Compound	Space group	System	measured	Method	Remark	Result
2H-AgNiO₂	P6₃/mmc, hexagonal	-	-	r2SCAN+U	-	density 7.18 g/cm³
Mg₅Pd₆Cu	Immm, orthorhombic	-	-	r2SCAN	elastically unstable	density 7.52 g/cm³
amorphous Sb33Ge14Te53	-	-	-	r2SCAN+rVV10	a learned potential made the glass	density 5.795 g/cm³; Young's modulus 23.065 GPa; mean coordination 2.755; mean bond length 2.844 Å; formation energy 0.031 eV/atom
amorphous GeAsTe (atomic ratio Ge:As:Te = 38:23:39)	-	-	-	r2SCAN+rVV10	a learned potential made the glass	density 5.33 g/cm³
Sc₂FeAl₃	P6₃/mmc, hexagonal	-	-	r2SCAN	-	density 3.67 g/cm³
Li₃MoO₄	Pmmn, orthorhombic	-	-	r2SCAN	-	density 3.69 g/cm³; energy above competing phases 26 meV/atom; cohesive energy 4.96 eV/atom; states at Fermi level 0.11 per eV per atom
CaPt₄Si₂	P4₂/mnm, tetragonal	-	-	r2SCAN	-	density 12.69 g/cm³; energy above competing phases 50 meV/atom; cohesive energy 5.80 eV/atom; states at Fermi level 0.43 per eV per atom
GdRuO₄	Pca2₁, orthorhombic	-	-	r2SCAN	-	density 6.81 g/cm³; energy above competing phases 104 meV/atom; cohesive energy 5.76 eV/atom
Ga₃Zr₈Si₅Te₈	P4̄m2, tetragonal	-	-	r2SCAN	-	density 6.23 g/cm³; energy above competing phases 47 meV/atom; cohesive energy 4.82 eV/atom; states at Fermi level 0.31 per eV per atom
Ba6Ag2Ga	Fmmm	-	-	r2SCAN+rVV10	-	density 4.78 g/cm³
Ca₂GaGe	Amm2, orthorhombic	-	-	r2SCAN	-	density 3.64 g/cm³; energy above competing phases -7 meV/atom; cohesive energy 3.42 eV/atom; states at Fermi level 0.26 per eV per atom
Fe₃SnSi	P4/nmm, tetragonal	-	-	r2SCAN	-	density 7.37 g/cm³; energy above competing phases 76 meV/atom; cohesive energy 4.48 eV/atom; states at Fermi level 0.60 per eV per atom
LiCr2Mo3O12	P-1	-	-	r2SCAN+U	-	density 3.99 g/cm³; energy above competing phases 52 meV/atom
Cu₂O	Fd3̄m, cubic	-	Cu2O (Pn-3m): cohesive energy 3.77 eV per atom (heats of formation); Cu2O (cuprite, Pn-3m): density 6.104 g/cm³ (X-ray density from cell volume, diffraction)	r2SCAN	-	density 3.24 g/cm³; cohesive energy 3.82 eV/atom
Al₂Mo₅	C2/m, monoclinic	-	-	r2SCAN	-	density 8.198 g/cm³; mean distance to the nearest neighbour 2.645 Å; lattice constant a 9.689 Å; lattice constant b 3.192 Å; lattice constant c 7.048 Å; β of the conventional cell 97.31 °
Zn₃Bi₂	P4₂/nmc, tetragonal	non-spin-polarized	-	r2SCAN+rVV10	-	density 7.77 g/cm³; cohesive energy 1.85 eV/atom; states at Fermi level 0.096 per eV per atom
Ca2OSe	P4/nmm	-	-	r2SCAN	-	density 3.53 g/cm³; energy above competing phases 74 meV/atom; cohesive energy 5.08 eV/atom
Na8Tl7Ni8InF48	P312	-	-	HSE06	-	density 5.05 g/cm³; energy above competing phases 14 meV/atom
InSnBi	P6₃/mmc, hexagonal	-	-	r2SCAN+rVV10	-	density 8.53 g/cm³; energy above competing phases 107 meV/atom; cohesive energy 2.81 eV/atom; states at Fermi level 0.44 per eV per atom
Hf₂TiB₄N	R3̄m, rhombohedral	-	-	r2SCAN	-	density 9.76 g/cm³; energy above competing phases 43 meV/atom; cohesive energy 7.13 eV/atom; states at Fermi level 0.19 per eV per atom
AuIrO₄	P1̄, triclinic	-	-	r2SCAN	-	density 10.14 g/cm³; energy above competing phases 107 meV/atom; cohesive energy 4.08 eV/atom
Rh₂ZrS₅	P1̄, triclinic	-	-	r2SCAN+rVV10	-	density 5.02 g/cm³; energy above competing phases 103 meV/atom; cohesive energy 5.10 eV/atom
C₁₄H₈N₂Se	P2₁, monoclinic	-	-	r2SCAN+D4	-	density 1.76 g/cm³; energy above competing phases 264 meV/atom
NaBaBi	P4/nmm, tetragonal	-	-	r2SCAN	-	density 5.499 g/cm³; mean distance to the nearest neighbour 3.386 Å; lattice constant a 5.120 Å; lattice constant c 8.509 Å; mean distance from the Bi site to its 9 nearest neighbours 3.506 Å